Simulation summary

Calculations on SrTiH4 in R-3m with DFT (PBEsol) yield an elastic stiffness constant C$_{33}$ of 176.3 GPa, an elastic stiffness constant C$_{44}$ of 47.25 GPa, a Poisson's ratio from the Hill-averaged bulk and shear moduli of 0.288, an isotropic aggregate V$_P$ of 5.742 km/s, a transverse sound velocity v$_t$ of the polycrystalline aggregate of 3.135 km/s and a Θ$_D$ (elastic) of 477.4 K. With r2SCAN meta-GGA, we obtain for tetragonal RhCu$_5$Au$_2$ in I4/mmm, tetragonal a V$_{zz}$ at the Rh nucleus of -1.70 ×10²¹ V/m² and a rhodium electric field gradient (EFG) asymmetry parameter of 0.00. With r2SCAN meta-GGA, we obtain for orthorhombic SrPdGa$_3$ in Cmcm, orthorhombic a volume of 20.1 Å^3/atom. Calculations on a (11-20)-oriented rhombohedral Ba$_2$MgAu$_6$Si surface in R-3m, rhombohedral (d$_{slab}$ = 10.1 Å) with vdW-DF3-opt1 (remark: doubtful) yield a near-Fermi-level density of states (DOS, window half-width ≈ 0.2 eV) of 0.418 states/eV per atom. With r2SCAN meta-GGA, we obtain for monoclinic Eu$_3$Hf$_3$Sb$_4$ in C2/m, monoclinic a calculated density of 8.42 g/cm³, a decomposition energy (negative if stable) of 115 meV/atom, an E$_{coh}$ per atom of 4.41 eV/atom and a density of states at the Fermi energy of 0.82 per eV per atom. With DFT (PBEsol), we obtain for rhombohedral Ru$_3$NiGa$_4$ in R-3m, rhombohedral (lattice parameters set to Ru$_3$PtGa$_4$ values) a near-Fermi-level density of states (DOS, window half-width ≈ 0.2 eV) of 0.360 states/eV per atom. With r2SCAN meta-GGA, we obtain for orthorhombic Sr$_2$Cu$_3$Co$_2$N$_3$ in Pmmm, orthorhombic (remark: the magnetic order is undecided) a magnetic moment per atom of 0.05 μB per atom. With r2SCAN+U, we obtain for monoclinic TlNi$_3$O$_6$ in C2/m, monoclinic an effective electron mass at 6° to the a direction of 0.87 mₑ, a conduction-band effective mass along b of 2.7 mₑ and a conduction-band effective mass at 6° from the normal to the (001) plane of 3.2 mₑ. With r2SCAN+U, we obtain for rhombohedral YbCoGaO$_4$ in R3m, rhombohedral an energy separation to the next valence band of the same spin of 0.00 eV. Calculations on orthorhombic Ca$_2$PdZn$_2$ in Immm, orthorhombic with PET-OMat-S (machine-learned potential) yield a volume of 22.5 Å^3/atom. Calculations on Ag2CuAu9 in C2/m with PET-OMat-S (machine-learned potential) yield a formation enthalpy of -0.04 eV/atom. With r2SCAN+DMFT at 600 K with a fixed double counting, paramagnetic, we obtain for Ti3C in Immm a gap in the paramagnetic DMFT spectral function of 0.0 eV, a m*/m$_{band}$ (DMFT) of 1.16, a Sommerfeld coefficient γ per formula unit from DMFT of 9.6 mJ/(mol K²), a largest equal-time local moment along one axis in DMFT of 1.58 Bohr magnetons and a largest long-lived local moment along one axis in paramagnetic DMFT of 0.11 Bohr magnetons.